Computed values

compound  space group  method  result
carbon  R3̄, #148  PW91  unit cell volume (hexagonal axes, 24 atoms) 136.1 Å³
Tl₂Ba(SeO₄)₂  R3̄m, #166  r2SCAN  unit cell volume (hexagonal axes, Z = 3) 664.2 Å³; volume per atom 17.03 Å³
cubic silicon diphosphide  -  rSCAN  conventional cell volume (Z = 4) 186.6 Å³
Ta₃O₇F  Cmmm, #65  PW91  unit cell volume (22 atoms) 271.2 Å³; volume per atom 12.33 Å³